Task: estimate the r2SCAN+rVV10 and r2SCAN result for CuC3N3H4Cl in P-1.
Answer: electron Frohlich coupling 3.48, electron polaron binding 89 meV, electron polaron mass 7.1 m_e, hole Frohlich coupling 5.53 and mean longitudinal polar phonon 24 meV

Task: estimate the DFT-r2SCAN result for HgMgS₂ in Cm.
Answer: electron Frohlich coupling 0.994, electron polaron binding 27 meV, electron polaron mass 0.24 m_e, hole Frohlich coupling 2.04, hole polaron binding 58 meV and hole polaron mass 1.2 m_e

Task: estimate the DFT-r2SCAN result for LiZnAsO₄·H₂O in Pna2₁.
Answer: electron Frohlich coupling 2.77, electron polaron binding 155 meV, electron polaron mass 0.85 m_e, hole Frohlich coupling 10.6 and mean longitudinal polar phonon 54 meV

Task: estimate the DFT-r2SCAN result for FHo₄Na₅O₁₆Si₄ in I4̄.
Answer: electron Frohlich coupling 2.82, electron polaron binding 167 meV, electron polaron mass 0.89 m_e, hole Frohlich coupling 10.5 and mean longitudinal polar phonon 57 meV

Q: What does DFT-r2SCAN give for CuLa₃S₇Sn in P6₃?
A: The electron Frohlich coupling is 1.98, the electron polaron binding is 61 meV, the electron polaron mass is 1.7 m_e, the hole Frohlich coupling is 2.42, the hole polaron binding is 73 meV and the hole polaron mass is 2.4 m_e.

Task: estimate the DFT-r2SCAN result for AsCuNa₂ in Cmcm.
Answer: electron Frohlich coupling 0.673, electron polaron binding 15 meV, electron polaron mass 0.30 m_e, hole Frohlich coupling 0.860, hole polaron binding 19 meV and hole polaron mass 0.72 m_e

Q: What does DFT-r2SCAN give for SrZnO₂ (strontium zinc oxide) in P3₁21?
A: The electron Frohlich coupling is 2.41, the electron polaron binding is 106 meV, the electron polaron mass is 0.61 m_e, the hole Frohlich coupling is 7.76 and the mean longitudinal polar phonon is 43 meV.

Q: What does r2SCAN+rVV10 and r2SCAN give for S₃Sn₂Tl₂ in C2/c?
A: The electron Frohlich coupling is 1.31, the electron polaron binding is 25 meV, the electron polaron mass is 0.43 m_e, the hole Frohlich coupling is 2.24, the hole polaron binding is 46 meV and the mean longitudinal polar phonon is 19 meV.

Q: What does DFT-r2SCAN give for Cs4Mg3H10 in Cmce?
A: The electron Frohlich coupling is 1.99, the electron polaron binding is 170 meV, the electron polaron mass is 0.87 m_e, the hole Frohlich coupling is 4.23 and the hole polaron binding is 380 meV.

Q: What does r2SCAN+rVV10 and r2SCAN give for CaAl2Si2-type As₂BaMg₂?
A: The electron Frohlich coupling is 0.949, the electron polaron binding is 25 meV, the electron polaron mass is 0.48 m_e, the hole Frohlich coupling is 0.986, the hole polaron binding is 26 meV and the hole polaron mass is 0.67 m_e.

Q: What does r2SCAN+rVV10 and r2SCAN give for Ge₂Se₄Si in P2₁/c?
A: The electron Frohlich coupling is 1.80, the electron polaron binding is 35 meV, the electron polaron mass is 0.99 m_e, the hole Frohlich coupling is 1.67, the hole polaron binding is 33 meV and the hole polaron mass is 0.96 m_e.

Task: estimate the DFT-r2SCAN result for ilmenite-type zinc metatitanate.
Answer: electron Frohlich coupling 4.07, electron polaron binding 332 meV, hole Frohlich coupling 2.53 and hole polaron binding 204 meV